First-principles data

r2SCANh run on CaWO4 (space group I4_1/a) finished: cell volume V (24 atoms) = 310.1 Å³
r2SCAN meta-GGA run on YCuInGa4 (space group P4/mmm) finished: volume of the conventional unit cell = 132.4 Å³, number of formula units Z = 1
DFT (PBEsol) run on In2Ga2AlSb5 (space group F222) (remark: doubtful: it relaxed to a cell whose proportions differ from the given one's by over 8%) finished: unit cell volume = 1242 Å³, number of formula units Z = 4
optB88-vdW run on TaTi2Ge2Si4 (space group P2) finished: volume of the conventional unit cell = 137.4 Å³, number of formula units Z = 1, volume per atom = 15.26 Å³
MS-B86bl run on Cs2NaAsBr2Cl4 (space group I4/mmm) finished: unit cell volume = 680.7 Å³, number of formula units Z = 2
r2SCAN+rVV10 run on MgMn4Se5 (space group I-4) finished: volume of the conventional unit cell = 498.0 Å³, number of formula units Z = 2, volume per atom = 24.90 Å³
r2SCAN+SOC run on BaPt2Cu2 (space group I4/mmm) finished: volume of the unit cell (10 atoms) = 198.1 Å³
SevenNet-l3i5 (machine-learned potential) run on Sc3IrO6 (space group R-3) finished: unit cell volume (hexagonal axes, Z = 6) = 728.9 Å³
r2SCAN meta-GGA run on CsSbTe2 (space group R3m) finished: volume of the conventional unit cell (hexagonal axes, 12 atoms) = 479.1 Å³
r2SCAN+rVV10 run on CsTl2AcCl6 (space group R3) finished: unit cell volume (hexagonal axes, Z = 3) = 1096 Å³
rev-vdW-DF2 run on Sn2Si4C3Ge3 (space group P3m1) finished: volume of the conventional unit cell = 200.1 Å³, number of atoms in the cell = 12, volume per atom = 16.68 Å³
r2SCAN meta-GGA run on CaLaCoGa (space group F-43m) (remark: not the ground state) finished: unit cell volume (16 atoms) = 390.4 Å³
r2SCAN+U run on CoRh3O6 (space group R3m) finished: volume of the conventional unit cell (hexagonal axes) = 2635 Å³, number of formula units Z = 24
r2SCAN meta-GGA run on BaNbSbO6 (space group Pc) finished: unit cell volume = 247.7 Å³, number of atoms in the cell = 18
PET-OMat-S (machine-learned potential) run on CaTiAsBr (space group Pmm2) finished: volume of the conventional unit cell (Z = 1) = 96.09 Å³
SevenNet-l3i5 (machine-learned potential) run on Zr2AgAl2 (space group P4/mbm) (remark: doubtful: it relaxed to a cell whose proportions differ from the given one's by over 8%) finished: conventional cell volume (Z = 2) = 196.3 Å³, volume per atom = 19.63 Å³
DFT (PBE) run on HgZnO2 (space group P3m1) finished: volume of the unit cell = 59.98 Å³, number of formula units Z = 1, volume per atom = 15.00 Å³
r2SCAN+rVV10 run on CsAgMnTe2 (space group Cmme) finished: conventional cell volume (Z = 4) = 673.0 Å³
revPBE run on BeTe (space group F-43m) finished: cell volume = 181.6 Å³, number of formula units Z = 4
MACE-MPA-0 (machine-learned potential) run on PdNi2Ge2Si (space group P4mm) finished: conventional cell volume (6 atoms) = 85.02 Å³
DFT (PBEsol) run on TaTi3 (space group I4/mmm) finished: cell volume = 135.2 Å³, number of atoms in the cell = 8
PET-OMAD-S+D3(BJ) (machine-learned potential) run on AlPS2Se2 (space group C2) (remark: doubtful: it relaxed to a cell whose proportions differ from the given one's by over 8%) finished: unit cell volume (12 atoms) = 263.0 Å³, volume per atom = 21.92 Å³
DFT (PBEsol) run on PrMn2Si2 (space group I4/mmm) finished: unit-cell volume (10 atoms) = 154.9 Å³
HSE06 hybrid DFT run on SrCuBiSe3 (space group P2_1/m) finished: volume of the conventional unit cell = 318.9 Å³, number of formula units Z = 2, volume per atom = 26.58 Å³